formula & symmetry & system & functional & result \\
\hline
PdPtSi$_{4}$ & P4/mmm, no. 123 & at 10 GPa & r²SCAN & lowest optical phonon at the zone centre (negative if imaginary) 84.60 cm⁻¹ \\
Cu$_{2}$F$_{8}$Tl & I422, no. 97 & - & r²SCAN & magnetic moment 0.09 μB/atom \\
B$_{3}$InN$_{3}$P & R3m, no. 160 & - & DFT-LDA & volume 9.3 Å³/atom \\
AlCrF$_{6}$ & P$\bar{3}$1c, no. 163 & - & DFT-LDA & computed widest gap near the Fermi level 1.800 eV; computed gap between filled and empty levels 1.800 eV \\